{"formula": "rhombohedral Zn₅Se₄S(01-120)", "sg": "R3m", "xc": "band alignment in G0W0 (on r2SCAN's bands)", "surface G0W0 ionization potential [eV]": 6.88, "G0W0 electron affinity of the most stable surface [eV]": 4.09}